First-principles data

At the r2SCAN level, ZrTaC (C2/m) shows a mean atomic volume of 15 Å3/atom.

According to r2SCAN, monoclinic manganese chromium selenide MnCr$_{2}$Se$_{4}$ (C2/m, #12) has an E_above_hull of 27 meV per atom, a crystal binding energy relative to isolated atoms of 3.77 eV atom⁻¹ and a density ρ of 5.50 g/cm3.

According to r2SCAN, tetragonal intermetallic Ta$_{5}$Nb$_{4}$Mo (P4/mmm, #123) has a compression modulus of 197 GPa.

According to r2SCAN, cubic barium copper tin oxide Ba$_{4}$Cu$_{3}$SnO$_{9}$ (Pm$\bar{3}$n, #223) (temp. 300 K) has a lattice thermal conductivity of 3.6 W/(m·K), a lattice thermal conductivity κ$_{pure}$ of isotopically pure material of 3.6 W/(m·K), a phonon thermal conductivity κ$_{ph}$ in grains of size 100 nm of 2.7 W/(m·K), a lattice heat diffusivity of 1.5 mm²/s, a heat capacity at constant volume (C$_{v}$) of 2.38 MJ/(m³ K) and a heat-capacity-weighted relative anharmonic linewidth (% of phonon frequency) of 2.6.

According to HSE06, monoclinic zirconium titanium palladium antimonide ZrTi$_{2}$Pd$_{4}$Sb$_{4}$ (Pm, #6) has a highest Ti on-site moment magnitude within atom-centered spheres of 0.85 μB.

At the r2SCAN + spin-orbit coupling level, VPd6Te (P4/mmm) shows a magneto-crystalline anisotropy energy E$_{MCA}$ of 0.34 meV per magnetic atom.

According to r2SCAN + spin-orbit coupling, holes in monoclinic Cd$_{3}$O$_{2}$S (Cc, #9) (remark: The undoped crystal's own electrons and holes change the coefficient by 10 μV/K or more up to 10¹⁹ per cm³ at 600 K and up to 10²⁰ at 900 K, and the second set's often at heavier doping and lower temperature too. Those values, of which some even have their sign reversed, hang on the gap, and on giving electrons and holes the same relaxation time. r2SCAN usually makes a gap too narrow. HSE06 gives these bands a gap of 1.14 eV) has a S at carrier concentration 1e+18 cm⁻³ and T = 900 K of -191 μV/K, a S at carrier concentration 1e+19 cm⁻³ and T = 900 K of 32 μV/K, a S at carrier concentration 1e+20 cm⁻³ and T = 900 K of 359 μV/K and a S at carrier concentration 1e+21 cm⁻³ and T = 900 K of 193 μV/K.

According to r2SCAN + spin-orbit coupling, tetragonal rubidium fluoride RbF$_{2}$ (I4/mmm, #139) has a magnetocrystalline anisotropy constant of 0.042 MJ/m³ and a magneto-crystalline anisotropy energy E$_{MCA}$ of 0.0077 meV per magnetic atom.

According to r2SCAN with HSE06 band edges, the Si(111)/TiSb interface (remark: this method failed its lab check) has an electron injection barrier of 0.13 eV and a hole injection barrier of 0.99 eV.

According to HSE06, SiCH2Cl3 (P2_1/c) has a calculated smallest valence-to-conduction band separation at the same k-point of 7.01 eV and a calculated band gap with SOC of 6.89 eV.

According to r2SCAN, orthorhombic intermetallic Ca$_{6}$Ni$_{2}$Sn (Immm, #71) has a number of interstitial electrons per formula unit of 1.01.

At the PBEsol+DMFT level, monoclinic intermetallic CoPd$_{2}$ (C2/m, #12) shows a highest long-lived on-site d-electron moment in the paramagnetic (PM) phase of 1.776 μB and a max. d-shell μ$_{inst}$ of 1.968 μB.

According to r2SCAN+rVV10, the (10-3) surface of NaCuS2 (P21/c) (remark: perhaps lowered by a distortion) has a surface energy per unit area of 0.5 J/m2.

According to r2SCAN, rhombohedral magnesium silicide Mg$_{9}$Si$_{5}$ (R$\bar{3}$, #148) has an effective mass of electrons in the (001) plane of 0.34 mₑ and a m$_{e}$*[001] of 0.26 mₑ.

At the HSE06 level, tetragonal intermetallic Pd$_{2}$CoAu (P4/mmm, #123) shows a lowest optical phonon frequency at Γ (imaginary shown as negative) of 88.65 1/cm.

At the r2SCAN+U level, TlMnPuCl6 (P-31c) shows an EFG V$_{zz}$ (Cl) of -5.31 ×10²¹ V/m², a Cl quadrupolar asymmetry parameter η$_{Q}$ of 0.38, an abs(C$_{Q}$) for Cl of 10.5 MHz and a highest Cl NQR frequency of 5.37 MHz.